Computed values

We ran SOGGA on the (11-20) face of discandium carbide (Sc2C) [P-3m1, #164] (8.2 Å film) (remark: doubtful: it includes the strain energy of another functional's geometry) and found that its γ_surf is 1.77 J m-2.

We ran r²SCAN+rVV10 on the AgCu2AsS4(123) surface [I-4, #82] (remark: may be polar) and found that its γ_surf is 0.52 J m-2.

We ran MACE-MPA-0 (machine-learned potential) on the CoPTe(010) surface [Pca2_1, #29] (11.6 Å film) and found that its γ_surf is 0.46 J m-2.

We ran DFT-r2SCAN on the Ru4O9(31-1) surface [C2/c, #15] and found that its γ_surf is 1.13 J m-2.